Simulation summary

At the r²SCAN level, SmCr2Si2 (P4/mmm) shows a volumetric mass density of 5.86 g/cm3, a formation energy ΔEcp relative to the most competing phases of 43 meV atom⁻¹ and a density of states at the Fermi level of 0.32 per eV per atom.